DFT results

## (0 0 1) Cu1 Eu2 O14 S2 Te2 surface [P-1, No. 2], terminated by Eu over O
r2SCAN meta-GGA results
vertical relaxation of surface europium (negative towards the centre of the slab): -0.54 Å

## CaAuZnSi2 [I-4m2], (112) surface, ending in Si over CaAuZn
r2SCAN meta-GGA results
vertical relaxation of surface silicon (negative towards the centre of the slab): 0.08 Å

## PuPd [Pnma], (001) surface, ending in PuPd over PuPd
r2SCAN meta-GGA results
vertical relaxation of surface palladium (negative towards the centre of the slab): -0.26 Å
vertical relaxation of surface plutonium (negative towards the centre of the slab): -0.06 Å

## (10-11) Ba1 Ge7 P12 surface [R-3, No. 148], terminated by a half layer of Ba over Ge
r2SCAN meta-GGA results
vertical relaxation of surface barium (negative towards the centre of the slab): -0.66 Å

## (10-11) NZP-type CdZr₄(PO₄)₆ surface, terminated by O over O, P, O, O and Zr
r2SCAN meta-GGA results
vertical relaxation of surface oxygen (negative towards the centre of the slab): -1.27 Å

## (0001) Au2 Ba1 surface [P6/mmm, No. 191], terminated by a half layer of Ba over 2 Au
r2SCAN meta-GGA results
vertical relaxation of surface barium (negative towards the centre of the slab): -0.36 Å

## (1 0 -1) Co1 O10 P2 V2 surface [P2₁/c, No. 14], terminated by V over 2 O
r2SCAN+U results
vertical relaxation of surface vanadium (negative towards the centre of the slab): -0.19 Å

## (1 1 0) ordered MgSe₀.₇₅S₀.₂₅ surface [Pmn2₁, No. 31], terminated by MgSe over MgSe and MgSe
r2SCAN+rVV10 results
vertical relaxation of surface magnesium (negative towards the centre of the slab): -0.43 Å
vertical relaxation of surface selenium (negative towards the centre of the slab): 0.12 Å

## (1 0 0) cubic Laves phase NpOs₂ surface, terminated by a half layer of Np over 2 Os
r2SCAN meta-GGA results
vertical relaxation of surface neptunium (negative towards the centre of the slab): -0.13 Å

## (1 1 0) F2 I1 Na1 O2 surface [Cmcm, No. 63], terminated by a half layer of Na over F
r2SCAN meta-GGA results
vertical relaxation of surface sodium (negative towards the centre of the slab): -0.84 Å

## (0001) beta-tricalcium dinitride surface, terminated by N over 3 Ca
r2SCAN meta-GGA results
vertical relaxation of surface nitrogen (negative towards the centre of the slab): -1.89 Å

## (1 0 0) gamma-Bi₂MoO₆ surface, terminated by O over a half layer of O, Mo, 2 Bi, a half layer of O and 3 O
r2SCAN meta-GGA results
vertical relaxation of surface oxygen (negative towards the centre of the slab): -0.30 Å

## (2 0 1) B2 Cr1 Ta2 surface [P4/mbm, No. 127], terminated by B over Ta
r2SCAN meta-GGA results
vertical relaxation of surface boron (negative towards the centre of the slab): -0.09 Å

## (0 1 0) Au2 P3 surface [C2/m, No. 12], terminated by a half layer of Au over 2 P
r2SCAN meta-GGA results
vertical relaxation of surface gold (negative towards the centre of the slab): -0.70 Å

## (1 0 0) Heusler Co₂HfGa surface, terminated by a half layer of Co over HfGa
r2SCAN meta-GGA results
vertical relaxation of surface cobalt (negative towards the centre of the slab): -0.15 Å

## (1 1 2) Al1 Fe2 Mn1 surface [I4mm, No. 107], terminated by Al1 Fe2 Mn1 over Al1 Fe2 Mn1
r2SCAN meta-GGA results
vertical relaxation of surface manganese (negative towards the centre of the slab): 0.12 Å
vertical relaxation of surface aluminum (negative towards the centre of the slab): 0.15 Å
vertical relaxation of surface iron (negative towards the centre of the slab): -0.11 Å